Calculated properties

Compound & Symmetry & Functional & Remark & Bulk over shear modulus & Longitudinal sound speed [km/s] & Transverse sound speed [km/s] & Mean sound speed [km/s] & Debye temperature [K] & Minimum lattice thermal conductivity [W/(m K)] \\
\hline
tetragonal AlAu$_{4}$Si$_{3}$Y$_{2}$ & #115 & DFT (r2SCAN) & metallic, and in good metals electrons carry most of the heat & 2.35 & 4.52 & 2.35 & 2.63 & 296 & 0.73 \\
tetragonal Ga$_{5}$PtRh$_{4}$ & #123 & DFT (r2SCAN) & metallic, and in good metals electrons carry most of the heat & 4.49 & 4.81 & 1.99 & 2.25 & 280 & 0.85 \\
orthorhombic Ca$_{3}$Ga$_{9}$Ru$_{2}$ & #71 & DFT (r2SCAN) & metallic, and in good metals electrons carry most of the heat & 1.64 & 4.92 & 2.85 & 3.16 & 359 & 0.86 \\
Mg3MnSe4 & P-43m & r2SCAN+rVV10 & - & 3.17 & 4.54 & 2.14 & 2.41 & 243 & 0.56 \\